crystal  symmetry  case  theory  remark  result  experiment
HgCdSTe  R3m  -  PBEsol  -  arithmetic mean of the Voigt and Reuss shear moduli 14.12 GPa; VRH Young's modulus 38.59 GPa; C11 71.10 GPa; C12 37.47 GPa; C13 34.30 GPa; C33 80.22 GPa  -
LaPdZn2Ga  Imm2  -  r2SCAN  -  average volume per atom 19.5 Å³/atom  -
CdGa2SnAs4  I-42m  -  r2SCAN+rVV10  -  elastic tensor component C11 95.2 GPa; elastic tensor component C12 49.7 GPa; elastic tensor component C13 50.1 GPa; elastic tensor component C33 97.4 GPa; elastic tensor component C44 44.5 GPa; elastic tensor component C66 45.0 GPa  -
MgTi3Zn4  Pmmm  -  r2SCAN  -  d ln M/d ln V 2.24; bulk modulus 102 GPa  -
aluminum(111)/B-type pentoxide-structured niobium pentoxide (111)  -  -  r2SCAN+rVV10  -  interlayer distance at the interface 1.44 Å  -
boron oxide-I  -  (01-11) surface, BO2-terminated, with O beneath  r2SCAN  -  surface energy per unit area 0.38 J/m^2  B2O3 (phase not stated): mean surface energy = 0.096 J/m² (solid)
Co2IrSi2  P3m1  -  BEEF-vdW  doubtful: it includes the strain energy of another functional's geometry  ΔH_f -0.04 eV/atom  -
TiNbSnN  P-6m2  -  r2SCAN  -  λ at the reflectance dip 520 nm; reflectance at the local minimum of the reflection spectrum 46 %  -
Ba2PtPd  -  (100) film, about 11 Å thick (on the ordered crystal's own axes), with Ni for the outermost Pd  PBEsol  -  density of electronic states g(E) within roughly 0.2 eV on either side of the Fermi level 0.480 states/eV per atom  -
ordered ScTe0.5S0.5  P63/mmc  -  PBEsol  -  ρ(300 K) 28.4 μΩ cm  -
Y3Ir7B2  R-3m  -  r2SCAN  -  interband ε_2 at 0.5 eV 70; interband ε_2 at 0.75 eV 66; interband ε_2 at 1 eV 54; interband ε_2 at 1.25 eV 39; interband ε_2 at 1.5 eV 36; interband ε_2 at 2 eV 29  -
YGeSb  Cmcm  -  r2SCAN  -  volume-specific absorption cross-section σ_abs/V of a small sphere in H₂O (400–700 nm) 15 μm²/μm³; volume-specific absorption cross-section σ_abs/V of a small sphere in H₂O (700–1350 nm) 4.7 μm²/μm³  -
SrIn4Ga  Cmcm  -  r2SCAN  -  unscreened free-electron (Drude) plasma energy 4.72 eV; smallest principal value of unscreened ħω_p 4.16 eV; lowest plasmon energy ħω_pl 11.15 eV; plasmonic figure of merit −ε′/ε″ at 633 nm 0.75; solar absorptance of an opaque sample 24 %; luminous transmittance of a 10 nm thick film 15 %  -
W4BC  P2/c  -1.5% biaxial strain in the (100) plane  r2SCAN  -  density of electronic states g(E) within roughly 0.4 eV on either side of the Fermi level 0.418 states/eV per atom; strain energy 9.607 meV atom⁻¹; average in-plane stress (σ_xx + σ_yy)/2 (tensile > 0) -7.849 GPa  -
C5H4N2O3S2  P-1  -  r2SCAN+rVV10  -  average electron effective mass 2.20 m_0  -
tetragonal bismuth oxybromide  P4/nmm  -  r2SCAN+D4  -  magnetic moment 0.00 Bohr magnetons per atom  -